Calculated properties

We ran r2SCAN on CaPdSeO6 (P312) (at 300 K) and found that its lattice thermal conductivity along the a axis is 20 W m-1 K-1, its κ_lat (b axis) is 20 W m-1 K-1 and its κL,c is 6.2 W m-1 K-1. When CsZr12Si12Te7Se5I (Amm2) is calculated with r2SCAN+rVV10, the ΔHf is -1.08 eV per atom.